Calculated properties

crystal	symmetry	theory	result
La3CoIn	R-3c	r2SCAN	ħω_p (intraband, unscreened) 3.71 eV; lowest plasmon frequency 10.41 eV; solar absorptance of an opaque sample 42 %; visible transmittance T$_{vis}$ at a film thickness of 10 nm 25 %; width of the energy range where the principal components of Re ε differ in sign 0.00 eV; mean imaginary part of the interband dielectric function from 800 to 2500 nm 36
Sr2CuIn7	P-4m2	r2SCAN	ħω_p (intraband, unscreened) 4.35 eV; smallest principal value of unscreened ħω_p 2.14 eV; lowest plasmon frequency 11.06 eV; plasmonic figure of merit −ε′/ε″ at 633 nm 0.21; solar absorptance of an opaque sample 38 %; visible transmittance T$_{vis}$ at a film thickness of 10 nm 19 %